{"formula": "Nb₅CuB₃", "sg": "Cmcm", "xc": "PET-MAD, harmonic, at constant volume, on a structure that the potential relaxed and DFT didn't", "constant-volume heat capacity CV at 298 K (MLIP, harmonic approximation) [J/(mol K)]": 183.6}